DFT results

Compound, Space group, Theory, Calculated smallest direct gap [eV]
CsYS2, R-3m, DFT-HSE06, 3.721